Q: What does r2SCAN+U+rVV10 and HSE06 give for MnPdO<sub>4</sub> (space group C2/m)?
A: The electronic permittivity is 7.50, the ionic permittivity is 5.81, the refractive index is 2.74, the birefringence is 1.318, the reflectance below the gap is 0.216 and the electronic polarisability is 10.7 Å³ per formula unit.

Q: What does r2SCAN+D3(BJ) give for a neutral V<sub>Se</sub> center (site 3 of 6) in In<sub>7</sub>GaSe<sub>6</sub>S<sub>2</sub> (space group P1) (32 atoms/cell)?
A: The mean outward shift of the defect site's first shell of neighbours is -0.185 Å and the largest shift of a host atom is 0.457 Å.

Q: What does DFT-r2SCAN give for CaY2Ge2 (space group P4/mbm)?
A: The electrons per atom (filled shells, Y 4d) is 2.1, the band centre from the Fermi level (filled shells, Y 4d) is -1.76 eV, the electrons per atom (filled shells, Ge 4s) is 1.4, the band centre from the Fermi level (filled shells, Ge 4s) is -8.54 eV, the electrons per atom (filled shells, Ge 4p) is 3.3 and the band centre from the Fermi level (filled shells, Ge 4p) is -2.37 eV.

Q: What does DFT-r2SCAN give for lanthanum rhodate (space group Cmcm)?
A: The electron density of states mass is 5.1 m_e, the effective density of conduction states at 300 K is 2.9e+20 per cm³, the distance to the next conduction band is 0.00 eV, the hole mass is 2.3 m_e, the hole density of states mass is 3.7 m_e and the effective density of valence states at 300 K is 1.8e+20 per cm³.

Q: What does DFT-r2SCAN give for CaZnAl<sub>3</sub> (space group I4mm)?
A: The reflectance (450 nm) is 61 %, the reflectance (550 nm) is 59 %, the reflectance (633 nm) is 57 % and the reflectance (650 nm) is 57 %.

Q: What does r2SCAN+D3(BJ) give for Nb2CS2 (space group R-3m) (-0.8% uniaxial strain along [11-20])?
A: The density of states within about 0.2 eV of the Fermi level is 0.304 states/eV per atom, the energy relative to the unstrained cell is 0.827 meV/atom and the uniaxial stress, positive in tension is -2.145 GPa.

Q: What does PET-OMat-S (machine-learned potential) give for InAl<sub>3</sub>P<sub>2</sub>Sb<sub>2</sub> (space group P-4m2)?
A: The lowest optical phonon at the zone centre (negative if imaginary) is 57.02 cm⁻¹.

Q: What does r2SCAN+rVV10 give for a-AlZrTiO<sub>x</sub> (Al:Zr:Ti = 75:20:5) (remark: a learned potential made the glass)?
A: The Cahill-Pohl minimum thermal conductivity at 300 K is 1.3 W/(m K), the Cahill-Pohl minimum thermal conductivity at high temperature is 1.7 W/(m K), the longitudinal speed of sound is 7.28 km/s and the transverse speed of sound is 3.95 km/s.

Q: What does r2SCAN+rVV10 give for Sr<sub>4</sub>Ca<sub>2</sub>PbSnO<sub>2</sub> (space group Cmmm)?
A: The bulk modulus is 53 GPa.

Q: What does r2SCAN+U give for W<sub>2</sub>O<sub>2</sub>(PO<sub>4</sub>)(P<sub>2</sub>O<sub>7</sub>) (space group P-1)?
A: The mean Bader basin volume (W) is 9.6 Å³, the mean Bader basin volume (P) is 2.8 Å³ and the mean Bader basin volume (O) is 16.2 Å³.

Q: What does HSE06 with spin–orbit coupling give for holes in Sr<sub>2</sub>PdO<sub>3</sub> (space group Immm)?
A: The Seebeck coefficient at 900 K (doping 1e+18 per cm³) is 814 μV/K, the Seebeck coefficient at 900 K (doping 1e+19 per cm³) is 616 μV/K, the Seebeck coefficient at 900 K (doping 1e+20 per cm³) is 417 μV/K and the Seebeck coefficient at 900 K (doping 1e+21 per cm³) is 219 μV/K.

Task: estimate the DFT (LDA) result for BaCaPF (space group P4/nmm).
Answer: calculated smallest direct gap 1.685 eV

Q: What does DFT-r2SCAN give for CoPt3 (space group R-3m)?
A: The states at the Fermi level per eV per atom of its element (Co 3d) is 1.22 and the states at the Fermi level per eV per atom of its element (Pt 5d) is 0.72.

Task: estimate the r2SCAN+rVV10 result for Sr2RhGe (space group R3m).
Answer: absorption of a small sphere in water (400 to 700 nm) 41 μm²/μm³ and absorption of a small sphere in water (700 to 1350 nm) 6.6 μm²/μm³

Task: estimate the DFT-PBEsol result for AgAu<sub>3</sub>Al (space group Cm).
Answer: density 14.61 g/cm³, mean distance to the nearest neighbour 2.727 Å, lattice constant a 9.208 Å, lattice constant b 3.787 Å, lattice constant c 6.510 Å and β of the conventional cell 133.4 °

Task: estimate the MGGAC result for beta-yttrium pyrosilicate (pressure: 3 GPa).
Answer: mean electron mass 0.57 electron masses

Task: estimate the r2SCAN-L result for CsAg<sub>5</sub>Te<sub>3</sub> (space group P4<sub>2</sub>/mnm).
Answer: energy of formation -0.3 eV per atom

Q: What does DFT-r2SCAN give for Zr<sub>2</sub>TaNbGe<sub>2</sub> (space group P-4m2)?
A: The density of states within about 0.2 eV of the Fermi level is 0.363 states/eV per atom, the Drude plasma energy (mean over directions) is 3.969 eV, the Drude plasma energy (in the basal plane) is 4.471 eV, the Drude plasma energy (along c) is 2.697 eV, the resistivity times mean free path, ρλ (mean over directions) is 18.67 10⁻¹⁶ Ω m² and the resistivity times mean free path, ρλ (in the basal plane) is 15.61 10⁻¹⁶ Ω m².

Task: estimate the HISS result for lithium astatide (space group F-43m).
Answer: volume 36 Å³ per atom

Task: estimate the DFT-r2SCAN result for MoAl (space group P4/nmm).
Answer: mean interband ε2 from 800 to 2500 nm 9.9

Q: What does DFT-r2SCAN give for SmNiGe<sub>3</sub> (space group Cmmm)?
A: The electron phonon coupling lambda is 0.43, the three lowest branches share of lambda is 17 %, the superconducting temperature without 4f moments is 0.39 K, the superconducting temperature anisotropic without 4f moments is 0.65 K, the superconducting temperature by McMillan's formula without 4f moments is 0.44 K and the superconducting temperature by Allen and Dynes formula without 4f moments is 0.45 K.

Q: What does r2SCAN+rVV10 give for Al<sub>2</sub>SeS<sub>2</sub> (space group I4<sub>1</sub>md) (evaluated at temperature T = 300 K)?
A: The lattice thermal conductivity within one 100 nm grain (a) is 2.8 W/(m K), the lattice thermal conductivity within one 100 nm grain (b) is 2.8 W/(m K) and the lattice thermal conductivity within one 100 nm grain (c) is 2.4 W/(m K).

Task: estimate the DFT-HSE06 result for TaNb<sub>2</sub>B<sub>6</sub> (space group R-3m).
Answer: density of states within about 0.2 eV of the Fermi level 0.289 states/eV per atom, shear modulus (Hill average) 225.3 GPa, Young's modulus (Hill average) 545.7 GPa, elastic constant C11 647.1 GPa, elastic constant C12 127.9 GPa and elastic constant C13 201.4 GPa

Q: What does PBE0 give for Cs<sub>3</sub>BaPb<sub>2</sub>Po(CO<sub>3</sub>)<sub>2</sub>F<sub>3</sub> (space group P3m1)?
A: The calculated band gap is 2.0 eV.